Computed values

Formula  Space group  Method  Result
Ni7Be5  P-3m1, no. 164  r²SCAN  cell volume 108.4 Å³; number of formula units Z 1
RbCaIrH6  F-43m, no. 216  GGA-PBEsol  cell volume (Z = 4) 450.4 Å³
Heusler Co2TiAl  Fm-3m  HSEsol  cell volume (16 atoms) 196.3 Å³
W3O7F  Cmmm, no. 65  r2SCAN+U  cell volume (22 atoms) 257.8 Å³; volume per atom 11.72 Å³
PbB2Se4  I422, no. 97  GGA-PBEsol  cell volume 301.5 Å³; number of atoms in the cell 14
Ca2IrGaN  P4/mmm, no. 123  rMS-RPBEl  cell volume (Z = 1) 98.32 Å³
Mg4ZnO5  R3m  r²SCAN  cell volume (hexagonal axes) 355.7 Å³; number of atoms in the cell 30
LuCl3  R-3, no. 148  HSE06+D3  cell volume (hexagonal axes) 670.1 Å³; number of atoms in the cell 24
Cu4Sn  I4/m, no. 87  GGA-PBEsol  cell volume (10 atoms) 132.8 Å³
LiTaS3  R3c  r²SCAN  cell volume (hexagonal axes) 574.6 Å³; number of atoms in the cell 30
Li2RuVO6  R3, no. 146  r2SCAN+rVV10  cell volume (hexagonal axes, Z = 3) 282.9 Å³
TaWMo2S8  P3m1, no. 156  rVV10  cell volume (12 atoms) 227.0 Å³; volume per atom 18.92 Å³